DFT results

Compound  Space group  Theory  Remark  Result
Ga3 In3 Te14 Tl2  I-4, No. 82  DFT-r2SCAN  -  total magnetic moment 0.00 μB per formula unit
Ga2 S1 Si1  I-42d, No. 122  r2SCAN+rVV10  -  magnetic moment 0.00 μB per formula unit
NbCoNiRh  Pmmm  DFT-r2SCAN  -  net magnetic moment 0.86 μB/formula unit
Be6 Ce1 Pt3  P6_3/m, No. 176  DFT-PBE  -  magnetic moment 0.00 μB per formula unit
Fe1 Na2 S4 Sn1  Fmm2, No. 42  rSCAN  -  magnetic moment per formula unit 0.00 μB
Ga2 Mn1 O8 W1  Cmmm, No. 65  PBEsol+U  other calculations of this phase find no net moment  total spin moment per formula unit 3.0 μB
Li5 Na1 S6 Zn3  P31m, No. 157  DFT-r2SCAN  -  magnetic moment 0.00 μB per formula unit
Mo(N3)3  Pm-3m  DFT-PBEsol  -  net magnetic moment 0.00 μB per formula unit
F4 Fe3 O2  P4_2/mnm, No. 136  DFT-r2SCAN  -  net magnetic moment 0.00 μB per formula unit
N5 Sc1 Ti4  C2/m, No. 12  DFT-r2SCAN  -  net magnetic moment 0.00 μB/formula unit
O24 Pr4 Rh7 Sc5  P-1, No. 2  DFT-r2SCAN  4f moments left out  total spin moment per formula unit 0.00 μB
Co2 La1 O6 Tl1  P2_1, No. 4  r2SCAN+U  -  magnetic moment per formula unit 4.0 μB
Mn1 Si1 Y1  P4/nmm, No. 129  RPBE  other calculations of this phase find no net moment  total spin moment per formula unit 1.96 μB
As1 In1 O4  P3_121, No. 152  DFT-HSE06  -  total spin moment per formula unit 0.00 μB
Mn1 Ni1 Rh1 Ta1  I-4m2, No. 119  DFT-r2SCAN  -  total magnetic moment 0.00 μB per formula unit
wolframite InTaO4  P2/c  DFT-r2SCAN  -  total magnetic moment 0.00 μB per formula unit